AlB2-type tantalum diboride by MS2 -> conventional cell volume (3 atoms) 27.14 Å³
Al<sub>6</sub>N<sub>5</sub>As (space group Cm) by DFT-PBEsol -> conventional cell volume (24 atoms) 288.1 Å³
Ga<sub>6</sub>N<sub>2</sub>P<sub>3</sub>As (space group P3m1) by DFT (r2SCAN) -> conventional cell volume (12 atoms) 210.7 Å³
Ag<sub>2</sub>GeS<sub>3</sub> (space group Cmc2<sub>1</sub>) by hybrid DFT (HSE06) -> conventional cell volume 544.9 Å³, number of formula units Z 4
TiVO<sub>4</sub> (space group Cmmm) by DFT-PBE -> conventional cell volume (Z = 2) 124.6 Å³
K<sub>3</sub>Na(NO<sub>3</sub>)<sub>2</sub> (space group P-3m1) by DFT (r2SCAN) -> conventional cell volume 181.8 Å³, number of atoms in the cell 12
SrHfNbVO<sub>8</sub> (space group Cm) by DFT-PBEsol -> conventional cell volume 381.9 Å³, number of formula units Z 2
AlSI (space group P2<sub>1</sub>/c) by DFT (r2SCAN) -> conventional cell volume 377.2 Å³, number of formula units Z 4, volume per atom 31.43 Å³
Li<sub>2</sub>HgSnS<sub>2</sub>Te<sub>2</sub> (space group Ama2) by DFT (r2SCAN) -> conventional cell volume (Z = 4) 898.5 Å³
Ca5Mg12Al12 (space group I-43m) by DFT (r2SCAN) -> conventional cell volume 1232 Å³, number of formula units Z 2
BaHgSnS4 (space group Ama2) by r2SCAN+rVV10 -> conventional cell volume (Z = 4) 781.5 Å³
AuPdSn (space group P4/nmm) by DFT (r2SCAN) -> conventional cell volume 113.5 Å³, number of atoms in the cell 6